crystal & symmetry & functional & Kurtz–Perry effective second-harmonic generation coefficient d_KP [pm/V] & d_max for E(2ω) ∥ E(ω) [pm/V] & Miller's delta [pm/V] \\
\hline
N2 O5 Zr4 & I4cm, #108 & r2SCAN & 2.11 & 2.63 & 0.017 \\
Ge1 O4 Ti1 & I-4m2, #119 & r2SCAN & 7.88 & 10.8 & 0.137 \\